wurtz-stannite Ag2CdGeS4 by derived from AMSET without the carriers' screening of phonons (r2SCAN's bands fitted to HSE06's, with spin-orbit coupling), and from the phonons' Boltzmann equation (r2SCAN) → peak figure of merit with holes at 600 K for the lattice scaled from 300 K 0.57
Au1 In1 Te4 Zn2 in I-42m, #121, temperature: 600, bands: hse06, carriers: holes, doping: 19 by derived from AMSET without the carriers' screening of phonons (r2SCAN's bands fitted to HSE06's, with spin-orbit coupling), and from the phonons' Boltzmann equation (r2SCAN) → peak figure of merit with holes at 600 K for the lattice scaled from 300 K 1.11